Computed values

orthorhombic CoIr2S5 (Pmn21, #31) was studied in r2SCAN+rVV10, where its volume of the unit cell (64 atoms) equals 1070 Å³.

Within PBEsol, Hg-1223 (Ba2Ca2Cu3HgO8) is found to have a volume of the unit cell (Z = 1) of 235.5 Å³.

Within r2SCAN+rVV10, Sb16Se3 (R-3m) is found to have a volume of the unit cell (hexagonal axes, 57 atoms) of 1695 Å³.

Within r²SCAN, orthorhombic As2Ba2Cd (Ibam, #72) is found to have a volume of the unit cell (20 atoms) of 657.6 Å³ and a volume per atom of 32.88 Å³.

triclinic Cr3F8 (P-1, #2) was studied in r2SCAN+U, where its volume of the unit cell (Z = 1) equals 143.2 Å³ and its volume per atom equals 13.02 Å³.

tetragonal CHN was studied in MACE-MPA-0+D3(BJ) (machine-learned potential) (remark: doubtful: it relaxed to a cell whose proportions differ from the given one's by over 8%), where its volume of the unit cell (6 atoms) equals 67.83 Å³ and its volume per atom equals 11.31 Å³.

rhombohedral Al2O3 (R-3, #148) was studied in PET-MAD-S 1.6 (machine-learned potential), where its volume of the unit cell (hexagonal axes) equals 268.3 Å³, its number of formula units Z equals 6 and its volume per atom equals 8.943 Å³.

monoclinic S3SnSr2 (C2/c, #15) was studied in r2SCAN+rVV10, where its volume of the unit cell equals 640.3 Å³ and its number of formula units Z equals 4.

rhombohedral F6TcV (R-3, #148) was studied in HSE06, where its volume of the unit cell (hexagonal axes) equals 355.7 Å³, its number of atoms in the cell equals 24 and its volume per atom equals 14.82 Å³.

Within r²SCAN, monoclinic C4H7BrAtNS2 (Cc, #9) is found to have a volume of the unit cell of 971.1 Å³, a number of formula units Z of 4 and a volume per atom of 15.17 Å³.

Within MACE-MPA-0+D3(BJ) (machine-learned potential), trigonal GaIn2N4Sc (P3m1, #156) is found to have a volume of the unit cell of 113.8 Å³ and a number of formula units Z of 1.

Within r2SCAN+D4+SOC, orthorhombic MgPSbSi (I212121, #24) is found to have a volume of the unit cell of 396.6 Å³ and a number of atoms in the cell of 16.

Within r²SCAN, rhombohedral Br6CsTc (R-3m, #166) is found to have a volume of the unit cell (hexagonal axes, Z = 3) of 846.3 Å³.

cubic Fe3NRu (Pm-3m, #221) was studied in r²SCAN, where its volume of the unit cell (Z = 1) equals 57.25 Å³.

Within HSE06, tetragonal BrLuO (P4/nmm, #129) is found to have a volume of the unit cell of 131.0 Å³ and a number of formula units Z of 2.

Within revTPSS, orthorhombic Cd3Se2Te (Immm, #71) is found to have a volume of the unit cell (12 atoms) of 293.7 Å³.